| formula | space group | method | result |
|---|---|---|---|
| rhombohedral S | R-3 | optPBE-vdW | unit cell volume (hexagonal axes, 18 atoms) 451.9 Å³ |
| FeNi₁₂Sn₃ | P4/mmm | DFT-r2SCAN | unit cell volume 194.2 Å³; number of formula units Z 1 |
| BaFeC | P4/nmm | r²SCAN+rVV10 | volume of the conventional unit cell 122.2 Å³; number of atoms in the cell 6 |
| Rb₂NiV₂O₇ | P2₁2₁2 | PBE+U | volume of the unit cell (Z = 2) 447.8 Å³; volume per atom 18.66 Å³ |
| KMnW₂O₈ | P1̄ | DFT-r2SCAN | cell volume V 310.1 Å³; number of atoms in the cell 24 |
| CrPb3SeTe3 | R3m | SevenNet-l3i5 (machine-learned potential) | unit cell volume (hexagonal axes, 24 atoms) 739.5 Å³ |
| MnCoSi₃ | P4̄c2 | DFT-r2SCAN | cell volume 237.0 Å³; number of formula units Z 4 |
| ZnTa2O6 | Imm2 | AM05 | conventional cell volume 217.4 Å³; number of atoms in the cell 18 |
| fluorite-type barium fluoride | - | optB88-vdW | unit cell volume (Z = 4) 237.4 Å³ |
| Ba₃AlGaGeSi | Cc | DFT-r2SCAN | volume of the unit cell 876.7 Å³; number of formula units Z 4; volume per atom 31.31 Å³ |
| MoPd2 | I4/mmm | DFT-r2SCAN | conventional cell volume (6 atoms) 90.52 Å³; volume per atom 15.09 Å³ |
| indium monotelluride (InTe) | R3̄m | r²SCAN+D4+SOC | conventional cell volume (hexagonal axes) 437.8 Å³; number of atoms in the cell 12; volume per atom 36.49 Å³ |